Simulation summary

Mo2In2C (P63/mmc) was studied in DFT-PBEsol, where its unit cell volume (10 atoms) equals 162.3 Å³.

Within DFT-PBEsol, rhombohedral Al2As3In3P2 (R3m, no. 160) is found to have a unit cell volume (hexagonal axes) of 746.3 Å³ and a number of atoms in the cell of 30.

Within DFT-r2SCAN, Ba8PdPtAg2 (P2/m) is found to have a unit cell volume (12 atoms) of 576.2 Å³.

Within DFT-r2SCAN, orthorhombic Mo3NaO10Rb (Pnma, no. 62) is found to have a unit cell volume (60 atoms) of 895.8 Å³ and a volume per atom of 14.93 Å³.

Within DFT-PBEsol, monoclinic Ge2Li9 (C2/m, no. 12) is found to have a unit cell volume of 337.5 Å³, a number of formula units Z of 2 and a volume per atom of 15.34 Å³.

Within PW91, monoclinic K2Rb2S3Se3 (Cm, no. 8) is found to have a unit cell volume of 642.2 Å³ and a number of formula units Z of 2.

FeSi2 (Cmce) was studied in DFT-r2SCAN, where its unit cell volume equals 585.6 Å³ and its number of formula units Z equals 16.

Within DFT-r2SCAN, tetragonal Bi2IO4Tm (P4/mmm, no. 123) is found to have a unit cell volume (8 atoms) of 145.4 Å³.

Within DFT-r2SCAN, ZnAl4As4Te (Cmc21) is found to have a unit cell volume of 957.6 Å³ and a number of formula units Z of 4.

Within DFT-PBE, Mn6IrNiN2 (P4/mmm) is found to have a unit cell volume of 104.8 Å³, a number of atoms in the cell of 10 and a volume per atom of 10.48 Å³.

CrMoIr2 (P2/m) was studied in DFT-PBEsol, where its unit cell volume (Z = 2) equals 109.3 Å³ and its volume per atom equals 13.66 Å³.

monoclinic PbSSe3W (Pm, no. 6) was studied in rVV10, where its unit cell volume equals 154.7 Å³, its number of atoms in the cell equals 6 and its volume per atom equals 25.78 Å³.

CsCl-type AgSc was studied in r²SCAN+rVV10, where its unit cell volume (Z = 1) equals 39.32 Å³.

Within DFT-PBEsol, trigonal Cd3Mg3S5Te (P3m1, no. 156) is found to have a unit cell volume (Z = 1) of 300.5 Å³ and a volume per atom of 25.04 Å³.

Within DFT-PBEsol, orthorhombic Co4HfSi4Zr (Cmmm, no. 65) is found to have a unit cell volume of 261.2 Å³ and a number of atoms in the cell of 20.

orthorhombic MgSe2Zn (Pmc21, no. 26) was studied in PET-MAD-S 1.6 (machine-learned potential), where its unit cell volume (8 atoms) equals 196.3 Å³.

Within DFT-r2SCAN, Sc7B10S2 (P-6m2) is found to have a unit cell volume (Z = 1) of 218.9 Å³.

Within MACE-MPA-0+D3(BJ) (machine-learned potential), orthorhombic ClH2LiO (Cmcm, no. 63) is found to have a unit cell volume of 455.7 Å³ and a number of formula units Z of 8.

Within SCAN+rVV10, tetragonal CaPt2TiZr (I-4m2, no. 119) is found to have a unit cell volume (Z = 2) of 210.9 Å³ and a volume per atom of 21.09 Å³.

NdY2In3Se6 (C2/m) was studied in r²SCAN+rVV10, where its unit cell volume (Z = 2) equals 686.9 Å³.

Within r²SCAN+rVV10, triclinic AuO6Sb2 (P-1, no. 2) is found to have a unit cell volume (18 atoms) of 214.6 Å³.

orthorhombic Be8OS7 (Imm2, no. 44) was studied in DFT-HSE06, where its unit cell volume equals 441.5 Å³ and its number of atoms in the cell equals 32.

Ge3C (P-3m1) was studied in DFT-HSE06, where its unit cell volume (Z = 2) equals 136.7 Å³ and its volume per atom equals 17.09 Å³.

hexagonal Cs4O6Sr (P-6m2, no. 187) was studied in DFT-r2SCAN, where its unit cell volume equals 309.6 Å³, its number of formula units Z equals 1 and its volume per atom equals 28.15 Å³.